| Compound | Symmetry | Method | Remark | Result |
|---|---|---|---|---|
| MoVP₂ | Imm2 | r2SCAN+D3(BJ)-ATM | - | unit cell volume 109.4 Å³; number of atoms in the cell 8 |
| fcc aluminum | - | PBEsol | - | unit cell volume (4 atoms) 64.92 Å³ |
| 1T-molybdenum disulfide | - | r2SCAN+D4 | - | unit cell volume 53.91 Å³; number of atoms in the cell 3 |
| alpha-lithium nitride | - | BLYP | - | unit cell volume (4 atoms) 44.48 Å³; volume per atom 11.12 Å³ |
| silver telluride (Ag₂Te) | I4/mmm | MACE-MPA-0 (machine-learned potential) | - | unit cell volume 152.2 Å³; number of formula units Z 2 |
| Sc₂YN₃ | Immm | MACE-MPA-0+D3(BJ) (machine-learned potential) | - | unit cell volume 148.6 Å³; number of formula units Z 2 |
| AgLiPd₂Ti₂ | Amm2 | WC | - | unit cell volume (12 atoms) 183.5 Å³ |
| CoCuAl | F-43m | PBEsol | doubtful | unit cell volume (Z = 4) 164.1 Å³; volume per atom 13.68 Å³ |
| AuAg₃SrSb₂ | R3m | PBEsol | - | unit cell volume (hexagonal axes) 470.5 Å³; number of formula units Z 3 |
| Sr₄Sb₂O | I4mm | PET-OMAD-S (machine-learned potential) | - | unit cell volume (Z = 2) 415.4 Å³ |
| chalcopyrite SnBeAs₂ | - | HSE06+D3 | - | unit cell volume 338.6 Å³; number of atoms in the cell 16 |
| PdLi₂F₄ | C2/m | r2SCAN | - | unit cell volume (Z = 2) 175.6 Å³ |
| Co₂Sc₂Mg₃ | P2/m | HSE06 | - | unit cell volume 133.4 Å³; number of atoms in the cell 7; volume per atom 19.05 Å³ |
| TiZrHfCN₂ | Amm2 | PBE | - | unit cell volume 275.8 Å³; number of atoms in the cell 24 |
| GaScO₃ | P6₃cm | r2SCAN | - | unit cell volume 326.1 Å³; number of atoms in the cell 30; volume per atom 10.87 Å³ |
| CaCo3O5 | Cmcm | r2SCAN | - | unit cell volume 345.6 Å³; number of atoms in the cell 36 |